Calculated properties

DFT-r2SCAN gives intermetallic La2YCu in #99 a volume of the unit cell (Z = 1) of 117.2 Å³.
SevenNet-0 (machine-learned potential) gives intermetallic ScMo2Al4 in #139 a volume of the unit cell (14 atoms) of 234.5 Å³.
rVV10 predicts that ScPt2Ga4 in R-3m has a volume of the unit cell (hexagonal axes, 21 atoms) of 368.9 Å³ and a volume per atom of 17.57 Å³.
r2SCAN+rVV10 gives sodium lead yttrium chloride (NaPbYCl6) in #163 a volume of the unit cell (18 atoms) of 506.2 Å³.
PET-MAD-S 1.6 (machine-learned potential) gives Pb4SSe3 in #123 a volume of the unit cell of 230.9 Å³ and a number of formula units Z of 1.
r2SCAN+rVV10 gives strontium calcium oxide (Sr2CaO3) in #70 a volume of the unit cell of 1522 Å³ and a number of atoms in the cell of 96.
DFT-r2SCAN gives barium silver oxide (BaAg4O3) in #166 a volume of the unit cell (hexagonal axes, Z = 3) of 385.7 Å³.
r2SCAN+D4 gives SbSF in #36 a volume of the unit cell of 499.9 Å³, a number of formula units Z of 8 and a volume per atom of 20.83 Å³.
DFT-HSE06 gives Pb2Sb2O4IBr in Pm a volume of the unit cell of 243.8 Å³ and a number of formula units Z of 1.
DFT-PBEsol gives gold indium antimonide (Au4In3Sb3) in #156 a volume of the unit cell (Z = 1) of 236.2 Å³ and a volume per atom of 23.62 Å³.
DFT-r2SCAN gives potassium gold sulfide (KAuS) in #63 a volume of the unit cell of 330.6 Å³, a number of formula units Z of 4 and a volume per atom of 27.55 Å³.
rVV10 predicts that PbGe5P6 in #8 has a volume of the unit cell (Z = 2) of 570.4 Å³.
MACE-MPA-0 (machine-learned potential) predicts that Ag2S in Pn-3m has a volume of the unit cell of 163.0 Å³ and a number of formula units Z of 2.
DFT-PBEsol predicts that Ba2TaNO3 in #63 has a volume of the unit cell (Z = 4) of 446.8 Å³.
MACE-MPA-0+D3(BJ) (machine-learned potential) predicts that cadmium zinc selenide (CdZn3Se4) in #215 has a volume of the unit cell of 193.9 Å³ and a number of formula units Z of 1.
PET-MAD-S 1.6 (machine-learned potential) predicts that intermetallic AuCu2Mg in #119 has a volume of the unit cell of 115.3 Å³ and a number of atoms in the cell of 8.
DFT-r2SCAN predicts that strontium gallium sulfide (SrGa2S4) in #82 has a volume of the unit cell of 342.6 Å³ and a number of formula units Z of 2.
PET-OMat-S (machine-learned potential) predicts that barium copper oxide (Ba2Cu3O5) in #65 has a volume of the unit cell of 309.3 Å³, a number of formula units Z of 2 and a volume per atom of 15.47 Å³.
DFT-r2SCAN predicts that lithium iron bromide (Li2FeBr4) in #65 has a volume of the unit cell of 324.8 Å³ and a number of atoms in the cell of 14.
DFT-HSE06 gives intermetallic Sc2MoAl2Ga in #12 a volume of the unit cell (12 atoms) of 213.7 Å³.
SevenNet-0 (machine-learned potential) predicts that Co2PtNi in Cmmm has a volume of the unit cell (Z = 2) of 97.92 Å³.
DFT-PBE gives CsSnBrCl2 in #123 a volume of the unit cell (5 atoms) of 186.4 Å³.
DFT-r2SCAN gives double perovskite Ba2ScTaO6 in #225 a volume of the unit cell (Z = 4) of 558.8 Å³.
PET-MAD-S 1.6 (machine-learned potential) predicts that RbCdGeAs2 in #2 has a volume of the unit cell of 559.6 Å³ and a number of atoms in the cell of 20.
r2SCAN+U gives manganese gallium oxide (MnGa2O4) in #227 a volume of the unit cell (Z = 8) of 604.2 Å³ and a volume per atom of 10.79 Å³.
DFT-r2SCAN predicts that intermetallic HfOsAl2 in #225 has a volume of the unit cell (Z = 4) of 249.6 Å³.
DFT-r2SCAN gives intermetallic Pd2Sn3 in #194 a volume of the unit cell of 215.2 Å³ and a number of formula units Z of 2.
DFT-r2SCAN gives nickel ruthenium tungsten oxide (Ni2RuW3O12) in #35 a volume of the unit cell of 385.2 Å³ and a number of atoms in the cell of 36.
DFT-r2SCAN predicts that Li2Cu5S5 in P3m1 has a volume of the unit cell of 190.1 Å³, a number of formula units Z of 1 and a volume per atom of 15.84 Å³.
AM05 gives W3Cr5 in P4/mmm a volume of the unit cell (8 atoms) of 103.4 Å³ and a volume per atom of 12.93 Å³.
DFT-PBEsol gives BePb3S3Se in #160 a volume of the unit cell (hexagonal axes) of 658.9 Å³, a number of atoms in the cell of 24 and a volume per atom of 27.45 Å³.
rev-vdW-DF2 predicts that lanthanum oxide (La2O) in #166 has a volume of the unit cell (hexagonal axes) of 226.3 Å³, a number of atoms in the cell of 9 and a volume per atom of 25.14 Å³.